At the GGA-PBE level, HfSi (C2/c) shows a unit cell volume of 136.7 Å³ and a number of atoms in the cell of 8. At the MACE-MPA-0 (machine-learned potential) level, tetragonal Ga2Pt3Zn (P4/mmm, No. 123) shows a unit cell volume of 90.08 Å³ and a number of formula units Z of 1.